compound  symmetry  method  result
GeNiSnTi₅  No. 38  PET-OMat-S (machine-learned potential)  volume of the conventional unit cell (16 atoms) 263.4 Å³
Ag₃AlIn₂Pd₃Pt₃  No. 35  HSE06  cell volume V 392.8 Å³; number of formula units Z 2; volume per atom 16.37 Å³
Ti2Ge  P-62m  PBEsol  unit cell volume (Z = 3) 142.9 Å³
InBNP  P-6m2  LDA  conventional cell volume (4 atoms) 66.02 Å³
GeIr  No. 12  r²SCAN  volume of the conventional unit cell (Z = 8) 256.3 Å³
Ba₂HfO₆Os  No. 225  r²SCAN  unit cell volume 548.8 Å³; number of atoms in the cell 40
Ge₄MoV  No. 67  LDA  volume of the unit cell (Z = 4) 341.6 Å³
ordered Zr₀.₅Ti₀.₅O₂  No. 65  CHGNet 0.3.0 (machine-learned potential)  cell volume 143.6 Å³; number of atoms in the cell 12; volume per atom 11.97 Å³
PS₃Tl  No. 71  PBEsol  unit cell volume (20 atoms) 471.9 Å³
FeRhZr₂  No. 123  r²SCAN  volume of the conventional unit cell (Z = 1) 68.10 Å³
HfOsSi  No. 46  r²SCAN  unit-cell volume 559.8 Å³; number of formula units Z 12
Na₃VO₄ (trisodium orthovanadate)  No. 215  PBEsol  cell volume V (Z = 1) 118.2 Å³
H₁₀NiSn₂Zr₆  No. 190  r²SCAN  conventional cell volume (Z = 2) 419.9 Å³
GaRh₂  No. 62  r²SCAN  unit-cell volume 164.9 Å³; number of atoms in the cell 12
AsLaTi  No. 129  HSEsol  cell volume (Z = 2) 131.1 Å³
GaKO₆Si₂  No. 5  r²SCAN  volume of the unit cell (Z = 4) 614.8 Å³; volume per atom 15.37 Å³
Cs2Hg3S4  Ibam  MS2  unit cell volume (36 atoms) 1076 Å³
AgPdZr₄  No. 123  r²SCAN  unit cell volume 124.0 Å³; number of atoms in the cell 6
Mg₃S₄Sr  No. 65  r²SCAN  volume of the conventional unit cell (16 atoms) 320.5 Å³; volume per atom 20.03 Å³
rock-salt barium monoselenide  -  r2SCAN0  unit cell volume (8 atoms) 292.4 Å³
Al₂MoNi  No. 225  r²SCAN  conventional cell volume (16 atoms) 214.9 Å³; volume per atom 13.43 Å³
GaAsO₄ (gallium(III) arsenate)  No. 20  HSE06  unit-cell volume 380.4 Å³; number of formula units Z 4
AcN₃Pu  No. 12  r²SCAN  unit-cell volume 311.8 Å³; number of formula units Z 4; volume per atom 15.59 Å³
Ag₃Ti  No. 139  PBEsol  unit cell volume (Z = 2) 131.7 Å³